Calculated properties

formula; space group; case; functional; remark; result
HgF; I4/mmm; at 1.5 GPa; LDA; -; calculated energy band gap 0.90 eV
SnCuSbS₄; Imma; -; r2SCAN; -; "root mean square displacement (RMSD) of Sb along the crystallographic a axis at 298 K 0.100 angstrom; r.m.s. amplitude of vibration of antimony parallel to the b axis at 298 K 0.140 angstrom; rms displacement of Sb along c at 298 K 0.110 angstrom; root mean square displacement (RMSD) of S along the crystallographic a axis at 298 K 0.105 angstrom; r.m.s. amplitude of vibration of sulfur parallel to the b axis at 298 K 0.100 angstrom; rms displacement of S along c at 298 K 0.106 angstrom"
indium(III) phosphide (InP); P4₂/mnm; -; r2SCAN+rVV10 and r2SCAN; -; ⟨ħω_LO⟩ 42 meV
barium tellurite (BaTeO₃); P2₁/m; O monovacancy, lattice site 2e (0.85, 0.25, 0.89), growth environment where the defect forms most readily; r2SCAN with HSE06 band edges; -; "formation energy E_f of the defect with charge +2 for a Fermi level at the top of the valence band -2.86 eV; formation energy E_f of the defect with charge +1 for a Fermi level at the top of the valence band -0.77 eV; formation energy E_f of the defect with charge 0 for a Fermi level at the top of the valence band 1.03 eV; formation energy E_f of the defect with charge -1 for a Fermi level at the top of the valence band 4.48 eV; formation energy E_f of the defect with charge -2 for a Fermi level at the top of the valence band 8.73 eV"
Ag4CdSi2S7; Cc; -; r2SCAN; -; "elastic constant C11 74.3 GPa; elastic constant C12 36.6 GPa; elastic constant C13 47.4 GPa; elastic constant C22 65.5 GPa; elastic constant C23 41.2 GPa; elastic constant C33 82.7 GPa"
Y2Zn5Ga3; Ibam; -; r2SCAN; -; "position of the reflectivity dip 580 nm; reflectance at the dip minimum 51 %"
GaZn₃Ag₄Sr₂; P4̄m2; -; r2SCAN; -; "strontium 4d density of states at the Fermi energy per eV per strontium atom 0.58; silver 4d density of states at the Fermi energy per eV per silver atom 0.041; zinc 3d density of states at the Fermi energy per eV per zinc atom 0.005; gallium 4s density of states at the Fermi energy per eV per gallium atom 0.039; gallium 4p density of states at the Fermi energy per eV per gallium atom 0.75"
RuLi₃; P6₃/mmc; at the lattice parameters of Mg₃Ru; HSE03; -; "density of electronic states g(E) within roughly 0.2 eV on either side of the Fermi level 0.619 states/eV per atom; spin polarization around the Fermi energy -59.84 %; maximum atom-resolved spin moment 2.000 μB"
Ag₁₀LaBa; Pmmm; -; r2SCAN; -; "mean Ba Bader volume 27.2 Å³; mean La Bader volume 24.5 Å³; mean Ag Bader volume 21.2 Å³"
C₁₀H₁₁Cl₄GaN₂; Cmc2₁; -; r2SCAN+rVV10 shifted to the HSE06 gap; -; "refractive index n (λ → ∞) 1.72; electronic contribution to the dielectric constant 2.96; refractive index at 589 nm 1.75; optical anisotropy Δn in the long-wavelength limit 0.231; birefringence Δn at 589 nm 0.257; νd 29"
orthorhombic lithium titanyl phosphate; -; -; r2SCAN+rVV10; -; magnetic moment 0.00 μB per atom
AuRbSe; Cmcm; Se monovacancy; r2SCAN+rVV10 with HSE06 band edges; -; 300 K emission peak width (FWHM) for capture of a VBM hole by the -2 charge state 0.45 eV
InBa₃O; Pm3̄m; -; r2SCAN; -; "maximum local magnetic moment 0.31 μB; μ_0M_s 0.06 T; modulus of the electron spin polarization P(EF) 42 %; FM stabilisation energy against the most favourable competing order 7 meV per magnetic atom"
Ni₄YB₂; P4₂/mnm; -; r2SCAN; -; "G-modulus 99.3 GPa; elastic modulus (E) 256 GPa; Poisson's ratio (μ) 0.29; density ρ 7.49 g cm⁻³; inverse volume compressibility 202 GPa; elastic anisotropy (universal index) 0.49"
LaZn2Al; Cmcm; -; r2SCAN; -; calculated energy band gap 0.00 eV
Fm3̄m Cu(100) on a P3̄m1 Cs₂PtC₂(112̄0) substrate; -; -; r2SCAN+rVV10; this method failed a lab check: work of separation; work of separation 1.05 J/m2
WV; Pm3̄m; -; r2SCAN; -; "density ρ 13.53 g cm⁻³; energy above the convex hull of competing phases 3 meV per atom; cohesive energy of the solid 6.40 eV per atom; DOS(EF) 0.86 per eV per atom"
a-Ge–Se (42 at.% Ge and 58 at.% Se); -; -; r2SCAN; a learned potential made the glass; zero-frequency dielectric constant 14.1
Pd₂IrTi₃Ge₂Si; Amm2; -; SevenNet-l3i5 (machine-learned potential); -; incompressibility 168 GPa
Si₃C₂Sn; P3m1; -; MACE-MPA-0 (machine-learned potential); without LO-TO splitting; ω_max(Γ) 712 cm⁻¹
CrAl3; I4/mmm; -; r2SCAN; -; incompressibility 101 GPa
NbSiSb; P4/nmm; -; HSE06 + SOC; -; "undoped a-axis Seebeck coefficient at 300 K -10 μV/K; undoped a-axis Seebeck coefficient at 600 K -13 μV/K; undoped a-axis Seebeck coefficient at 900 K -13 μV/K; intrinsic Scc(300 K) -6 μV/K; intrinsic Scc(900 K) -12 μV/K"
InPd₃Ba₂; R3̄m; -; r2SCAN; metallic, and in good metals electrons carry most of the heat; "bulk-to-shear modulus ratio 3.78; vl 3.22 km/s; speed of sound (transverse waves) 1.42 km/s; average sound velocity 1.61 km/s; characteristic Debye temperature Θ 166 K; minimum lattice thermal conductivity 0.41 W/mK"
ErAgSn; P63mc; -; r2SCAN; -; "electron occupation of the 5p subshell per tin atom 3.3; Sn 5p-band center vs. EF (occupied states) -2.75 eV"
Al₄AuAg₃Y₂; P4̄m2; -; r2SCAN; -; "G-modulus 34.2 GPa; elastic modulus (E) 91.8 GPa; Poisson's ratio (μ) 0.34; density ρ 6.79 g cm⁻³; inverse volume compressibility 95.3 GPa; elastic anisotropy (universal index) 0.47"
ZrTiCu4; P4/mmm; -; r2SCAN; -; "principal EFG component Vzz at the Zr site 3.94 ×10²¹ V/m²; Zr quadrupolar asymmetry parameter ηQ 0.00; magnitude of CQ(Zr) 16.8 MHz; Zr NQR frequency ν_NQR (highest line) 5.03 MHz; principal EFG component Vzz at the Ti site 2.58 ×10²¹ V/m²; Ti quadrupolar asymmetry parameter ηQ 0.00"
Rb2KTeH; P4/mmm; -; PBEsol; -; "lowest zone-centre optic mode frequency (negative when imaginary) 42.81 cm⁻¹; ε∞ (isotropic average) 4.019; long-wavelength index of refraction (isotropic average) 2.005; extraordinary minus ordinary refractive index -0.012"
TaNb2MoS8; P-6m2; Sc substituting for Ta, 1 in 4; rVV10; -; substitutional energy -0.52 eV
Au₄Cu₂Pd₃; C2/m; -; r2SCAN; -; "palladium 4d density of states at the Fermi energy per eV per palladium atom 0.29; copper 3d density of states at the Fermi energy per eV per copper atom 0.10; gold 5d density of states at the Fermi energy per eV per gold atom 0.078"
Co₄Hf₃Si₄; Immm; -; r2SCAN; -; "density ρ 9.73 g cm⁻³; energy above the convex hull of competing phases 14 meV per atom; cohesive energy of the solid 5.89 eV per atom; DOS(EF) 0.44 per eV per atom"
La2Pd4SnSb3; P-4m2; -; r2SCAN; -; density of states at the Fermi level with spin-orbit coupling 0.45 per eV per atom
Cu₂Yb₂O₅; Pna2₁; -; r2SCAN; -; "effective DOS Nv (T = 300 K) 2.6e+20 per cm³; spacing between the uppermost valence band and the next one of like spin 0.00 eV; magnitude of the VBM offset between spin channels 0.51 eV"